Calculated properties

MACE-MPA-0 (machine-learned potential) run on SrCuRuGe₂ [I4̄m2, no. 119] finished: softest optical mode frequency at q = 0 (negative if unstable) = 79.16 1/cm
r²SCAN run on tetragonal CePdAl₃ finished: ⟨V_Bader⟩(Ce) = 22.0 Å^3, ⟨V_Bader⟩(Pd) = 31.9 Å^3, ⟨V_Bader⟩(Al) = 15.2 Å^3
r2SCAN+U run on Eu2BiFeO7 [Imma] finished: absolute local spin moment on Eu including SOC = 6.01 μB, absolute local spin moment on Fe including SOC = 3.94 μB, net spin moment μS from a spin-orbit calculation = 16.95 μB per formula unit
PET-OMat-S (machine-learned potential) run on Sr₂CaSb₂ [Cmc2₁, no. 36] finished: atomic volume = 38.1 Å³/atom
r2SCAN+rVV10 run on LiCa₂BiO [P4/mmm, no. 123] finished: shear elastic modulus = 48 GPa, Young's modulus E = 114 GPa
r²SCAN run on CrNiB [C2/m, no. 12] finished: reflectance at 450 nm = 55 %, reflectance at 550 nm = 57 %, reflectance at 633 nm = 62 %, reflectance at 650 nm = 62 %
r²SCAN run on Zr₆Mn₂Au [Immm, no. 71] finished: intraband plasma frequency = 1.86 eV, RMS Fermi velocity = 1.79 ×10⁵ m/s, resistivity–mean free path product (ρλ) = 27.5 ×10⁻¹⁶ Ω m², lowest free-carrier plasma energy = 1.63 eV, largest principal plasma frequency = 2.11 eV, best-axis ρλ = 22.0 ×10⁻¹⁶ Ω m²
r2SCAN+rVV10 run on La₅GaTe₄ [I4/m, no. 87] finished: atomic volume = 33.4 Å³/atom
r²SCAN run on CaZnGa [C2/m, no. 12] finished: shear elastic modulus = 40.6 GPa, Young's modulus E = 97.8 GPa, Poisson's ratio = 0.20, volumetric mass density = 4.68 g/cm3, bulk modulus = 54.5 GPa, universal anisotropy index A^U = 0.27
HSE run on Fe2Co4Ge2C [I4/mmm] finished: calculated electronic band gap = 0.00 eV
r2SCAN+rVV10 run on Cs₄RbCa₃Br₁₂ [Im3̄m, no. 229] finished: CIE L* = 31, color coordinate a* = 0.00, CIELAB b* = -2, CIELAB chroma = 2
r²SCAN run on Y₂Ta₂C₃ [C2/m, no. 12] finished: reflectance at 450 nm = 37 %, reflectance at 550 nm = 44 %, reflectance at 633 nm = 41 %, reflectance at 650 nm = 41 %